Formula, Space group, Case, Theory, Remark, Result
V2O3(SeO3)2, P21/c, interstitial H, DFT-HSE06, further charges may be stable, charge-state transition level (1+/0) referenced to the VBM 2.05 eV; charge-state transition level (1+/0) under the CBM 1.25 eV
1T-stannic selenide, -, F_Se, DD-RSH-CAM, further charges may be stable, charge-state transition level (1+/0) referenced to the VBM 1.43 eV; charge-state transition level (1+/0) under the CBM 0.02 eV
Rb2(OH)Br, P2_1/m, F_O, r²SCAN+rVV10 with HSE06 band edges, -, charge-state transition level (1+/1−) referenced to the VBM 3.68 eV; charge-state transition level (1+/1−) under the CBM 1.37 eV
ordered Ga0.2Al0.8P, Imm2, P_Ga, DFT-HSE06, -, charge-state transition level (2+/1+) referenced to the VBM 1.31 eV; charge-state transition level (2+/1+) under the CBM 0.96 eV; charge-state transition level (1+/0) referenced to the VBM 1.40 eV; charge-state transition level (1+/0) under the CBM 0.87 eV
RbBSe3, P2_1/c, "S_Se, site multiplicity 4, Wyckoff letter e, coordinates 0.04 0.69 0.86", r²SCAN+rVV10 with HSE06 band edges, further charges may be stable, charge-state transition level (1+/0) referenced to the VBM 0.02 eV; charge-state transition level (1+/0) under the CBM 2.48 eV
Ag2SnGeS4, Pmn2_1, In_Sn, r²SCAN with HSE06 band edges, -, charge-state transition level (1+/0) referenced to the VBM 0.73 eV; charge-state transition level (1+/0) under the CBM 1.46 eV; charge-state transition level (0/1−) referenced to the VBM 0.94 eV; charge-state transition level (0/1−) under the CBM 1.25 eV
PdGeSeS2, C2/m, "N_S, site multiplicity 4, Wyckoff letter i, coordinates 0.13, 0, 0.96", DD-RSH-CAM, -, charge-state transition level (0/1−) referenced to the VBM 1.16 eV; charge-state transition level (0/1−) under the CBM 1.32 eV
Li3HoSb2, P-3m1, "Ho_Li, site 1a: 0 0 0", r²SCAN with HSE06 band edges, further charges may be stable; 4f levels left out, charge-state transition level (2+/1+) referenced to the VBM 0.11 eV; charge-state transition level (2+/1+) under the CBM 0.03 eV; charge-state transition level (1+/0) referenced to the VBM 0.13 eV; charge-state transition level (1+/0) under the CBM 0.01 eV
Y2OS2, P21/c, N on O's site, r²SCAN with HSE06 band edges, -, charge-state transition level (3+/2+) referenced to the VBM 0.21 eV; charge-state transition level (3+/2+) under the CBM 3.37 eV; charge-state transition level (2+/1+) referenced to the VBM 0.42 eV; charge-state transition level (2+/1+) under the CBM 3.16 eV; charge-state transition level (1+/1−) referenced to the VBM 0.94 eV; charge-state transition level (1+/1−) under the CBM 2.65 eV
monoclinic silicon monoarsenide, C2/m, "S_As, site multiplicity 4, Wyckoff letter i, coordinates 0.04, 0, 0.32", r²SCAN+rVV10 with HSE06 band edges, -, charge-state transition level (1+/1−) referenced to the VBM 1.03 eV; charge-state transition level (1+/1−) under the CBM 0.49 eV
CsTaB2O6, Pmn2_1, "N_O, site 2a: 0 0.48 0.74", DFT-HSE06, -, charge-state transition level (1+/0) referenced to the VBM 0.80 eV; charge-state transition level (1+/0) under the CBM 4.14 eV; charge-state transition level (0/1−) referenced to the VBM 2.42 eV; charge-state transition level (0/1−) under the CBM 2.52 eV
Hg2CdZnS4, I-42m, La_Hg, DFT-HSE06, -, charge-state transition level (1+/0) referenced to the VBM 1.37 eV; charge-state transition level (1+/0) under the CBM 0.00 eV
ZnSe (zinc monoselenide), -, V_Zn, DFT-r2SCAN, the host may rearrange around v_Zn(+1), charge-state transition level (1+/0) referenced to the VBM -0.33 eV
O66.67Zr16.67Si16.67 glass, -, "V_O, ⟨…⟩ over sites", DFT-HSE06, this method failed its lab check; a learned potential made the glass; the carrier often lies away from the defect, charge-state transition level (0/2−) referenced to the VBM 5.11 eV; charge-state transition level (0/2−) under the CBM 0.46 eV
HfMo2O8 (hafnium molybdate), P-31c, "Cl_O, site multiplicity 12, Wyckoff letter i, coordinates 0.05, 0.36, 0.8", r²SCAN+rVV10 with HSE06 band edges, further charges may be stable, charge-state transition level (1+/0) referenced to the VBM 3.57 eV; charge-state transition level (1+/0) under the CBM 1.09 eV
O60Y40 glass, -, "Ag_i, ⟨…⟩ over sites", DFT-HSE06, this method failed its lab check; a learned potential made the glass, charge-state transition level (3+/2+) referenced to the VBM 1.01 eV; charge-state transition level (3+/2+) under the CBM 4.14 eV; charge-state transition level (2+/1+) referenced to the VBM 1.13 eV; charge-state transition level (2+/1+) under the CBM 4.03 eV; charge-state transition level (1+/0) referenced to the VBM 3.95 eV; charge-state transition level (1+/0) under the CBM 1.21 eV